First-principles data

- ZnPtLaCa in Amm2, #38: r²SCAN mean Ca Bader volume 15.4 Å³, mean La Bader volume 24.6 Å³, mean Pt Bader volume 33.6 Å³, mean Zn Bader volume 27.8 Å³
- In₅Ni₂Ti₄ in P2/m, #10: r²SCAN mean Ti Bader volume 11.9 Å³, mean Ni Bader volume 16.3 Å³, mean In Bader volume 23.6 Å³